Simulation summary

At the r2SCAN meta-GGA level, the (011) surface of EuNbO3 (space group Imma) (ending in half a plane of Nb over O) shows an electron work function of 3.00 eV.
At the HSE06 hybrid DFT level, Ti2Pt2Au2InAl (space group P-4m2) shows a volume per atom of 16.5 Å3/atom.